| Compound | Symmetry | Functional | Result |
|---|---|---|---|
| Nb$_{2}$Ru$_{2}$BiAs | Pm | r2SCAN meta-GGA | nearest-neighbour bond length d(Nb–Ru) 2.49 Å; nearest-neighbour bond length d(Ru–As) 2.55 Å; nearest-neighbour bond length d(Ru–Bi) 2.66 Å |
| La$_{2}$HfN$_{2}$S$_{2}$ | I4/mmm | r2SCAN meta-GGA | nearest-neighbour bond length d(Hf–N) 2.12 Å; nearest-neighbour bond length d(Hf–S) 2.60 Å; nearest-neighbour bond length d(La–N) 2.75 Å |
| Cr$_{3}$Zn$_{2}$N | P4$_{1}$32 | r2SCAN meta-GGA | nearest-neighbour bond length d(Cr–N) 2.06 Å; d$_{NN}$(Zn–Zn) 2.44 Å |
| Mn$_{2}$Co$_{2}$NiPtAl$_{2}$ | P$\bar{4}$m2 | r2SCAN meta-GGA | nearest-neighbour bond length d(Mn–Co) 2.49 Å; nearest-neighbour bond length d(Mn–Ni) 2.49 Å; nearest-neighbour bond length d(Co–Al) 2.51 Å; nearest-neighbour bond length d(Pt–Al) 2.56 Å |
| C$_{12}$H$_{14}$N$_{2}$O$_{7}$S | P$\bar{1}$ | r2SCAN+rVV10 | nearest-neighbour bond length d(O–S) 1.46 Å |
| Rb$_{4}$CdCl$_{6}$ | R$\bar{3}$c | r2SCAN+rVV10 | nearest-neighbour bond length d(Cd–Cl) 2.66 Å; nearest-neighbour bond length d(Rb–Cl) 3.19 Å |
| Y$_{4}$IrAl | F$\bar{4}$3m | r2SCAN meta-GGA | nearest-neighbour bond length d(Y–Ir) 2.79 Å; d$_{NN}$(Al–Al) 2.97 Å; nearest-neighbour bond length d(Y–Al) 3.31 Å |
| KPbVO5 | C2/c | r2SCAN meta-GGA | nearest-neighbour bond length d(V–O) 1.71 Å; nearest-neighbour bond length d(Pb–O) 2.04 Å; nearest-neighbour bond length d(K–O) 2.54 Å |
| C$_{2}$H$_{4}$Cl$_{2}$Pt | P$\bar{1}$ | r2SCAN+rVV10 | nearest-neighbour bond length d(C–H) 1.08 Å; nearest-neighbour bond length d(Pt–C) 2.11 Å; nearest-neighbour bond length d(Pt–Cl) 2.26 Å |
| Sr$_{2}$O(CN$_{2}$) | R$\bar{3}$m | r2SCAN meta-GGA | nearest-neighbour bond length d(C–N) 1.23 Å; nearest-neighbour bond length d(Sr–N) 2.58 Å; nearest-neighbour bond length d(Sr–O) 2.64 Å |
| YVFe$_{10}$Co | Imm2 | r2SCAN meta-GGA | nearest-neighbour bond length d(V–Fe) 2.33 Å; nearest-neighbour bond length d(Fe–Co) 2.39 Å; d$_{NN}$(Fe–Fe) 2.39 Å; nearest-neighbour bond length d(Y–Fe) 2.95 Å |
| Ag$_{2}$CdSiS$_{4}$ | I$\bar{4}$2m | r2SCAN meta-GGA | nearest-neighbour bond length d(Si–S) 2.14 Å; nearest-neighbour bond length d(Ag–S) 2.55 Å; nearest-neighbour bond length d(Cd–S) 2.57 Å |
| Sr$_{2}$LuRhO$_{6}$ | P2$_{1}$/c | r2SCAN meta-GGA | nearest-neighbour bond length d(Rh–O) 1.95 Å; nearest-neighbour bond length d(Lu–O) 2.16 Å; nearest-neighbour bond length d(Sr–O) 2.55 Å |
| Cs$_{3}$Na$_{2}$NpCl$_{9}$ | P$\bar{3}$m1 | r2SCAN+rVV10 | nearest-neighbour bond length d(Na–Cl) 2.60 Å; nearest-neighbour bond length d(Np–Cl) 2.60 Å; nearest-neighbour bond length d(Cs–Cl) 3.45 Å |
| Pd$_{2}$Cu$_{3}$Au | P4/mmm | r2SCAN meta-GGA | nearest-neighbour bond length d(Pd–Cu) 2.58 Å; nearest-neighbour bond length d(Cu–Au) 2.65 Å |
| AgBrF | C2/c | r2SCAN meta-GGA | nearest-neighbour bond length d(Ag–F) 2.08 Å; nearest-neighbour bond length d(Ag–Br) 2.58 Å |
| Mn$_{5}$Rh$_{6}$Ge | Immm | r2SCAN meta-GGA | nearest-neighbour bond length d(Rh–Ge) 2.57 Å; nearest-neighbour bond length d(Mn–Rh) 2.60 Å |
| Sc$_{3}$Zr$_{3}$MnAs$_{2}$ | P$\bar{6}$2m | r2SCAN meta-GGA | nearest-neighbour bond length d(Sc–Mn) 2.64 Å; nearest-neighbour bond length d(Sc–As) 2.81 Å; nearest-neighbour bond length d(Zr–As) 2.93 Å |
| Li(NH$_{3}$)I | Cmc2$_{1}$ | r2SCAN+rVV10 | nearest-neighbour bond length d(N–H) 1.02 Å; nearest-neighbour bond length d(Li–N) 2.00 Å; nearest-neighbour bond length d(Li–I) 2.79 Å |
| TmRh3B | Pm-3m | r2SCAN meta-GGA | nearest-neighbour bond length d(Rh–B) 2.07 Å; nearest-neighbour bond length d(Tm–Rh) 2.93 Å |
| Sr$_{2}$Au$_{6}$Ga | Fm$\bar{3}$m | r2SCAN meta-GGA | nearest-neighbour bond length d(Au–Ga) 2.58 Å; nearest-neighbour bond length d(Sr–Au) 3.30 Å |
| Na2MoF6 | P42/mnm | r2SCAN+U | nearest-neighbour bond length d(Mo–F) 1.95 Å; nearest-neighbour bond length d(Na–F) 2.24 Å |
| SrBiGaO$_{4}$ | Cmcm | r2SCAN meta-GGA | nearest-neighbour bond length d(Ga–O) 1.80 Å; nearest-neighbour bond length d(Bi–O) 2.15 Å; nearest-neighbour bond length d(Sr–O) 2.54 Å |
| Rb4ScPu3Se8 | R-3m | r2SCAN+rVV10 | nearest-neighbour bond length d(Sc–Se) 2.79 Å; nearest-neighbour bond length d(Pu–Se) 2.92 Å; nearest-neighbour bond length d(Rb–Se) 3.38 Å |
| GdTa$_{3}$O$_{9}$ | C2/m | r2SCAN meta-GGA | nearest-neighbour bond length d(Ta–O) 1.91 Å; nearest-neighbour bond length d(Gd–O) 2.38 Å |
| SrGeSe$_{2}$ | Pmc2$_{1}$ | r2SCAN+rVV10 | nearest-neighbour bond length d(Ge–Se) 2.41 Å; nearest-neighbour bond length d(Sr–Se) 3.08 Å |
| Co$_{3}$VSe$_{2}$S$_{2}$ | Cmm2 | r2SCAN meta-GGA | nearest-neighbour bond length d(Co–S) 2.23 Å; nearest-neighbour bond length d(V–S) 2.24 Å; nearest-neighbour bond length d(V–Se) 2.35 Å |
| SrLaSn$_{2}$ | Pmc2$_{1}$ | r2SCAN meta-GGA | d$_{NN}$(Sn–Sn) 2.97 Å; nearest-neighbour bond length d(Sr–Sn) 3.32 Å; nearest-neighbour bond length d(La–Sn) 3.38 Å |
| Mg9V10O24 | P-1 | r2SCAN+U | nearest-neighbour bond length d(Mg–O) 1.83 Å; nearest-neighbour bond length d(V–O) 1.96 Å |
| Mn3Sb(PO4)6 | R3 | r2SCAN+U | nearest-neighbour bond length d(P–O) 1.52 Å; nearest-neighbour bond length d(Mn–O) 1.86 Å; nearest-neighbour bond length d(Sb–O) 1.94 Å |
| BiAl2SbO8 | Cmmm | r2SCAN meta-GGA | nearest-neighbour bond length d(Al–O) 1.90 Å; nearest-neighbour bond length d(Sb–O) 1.97 Å; nearest-neighbour bond length d(Bi–O) 2.05 Å |
| CeHS | P6$_{3}$/mmc | r2SCAN meta-GGA | nearest-neighbour bond length d(Ce–H) 2.30 Å; nearest-neighbour bond length d(Ce–S) 2.98 Å |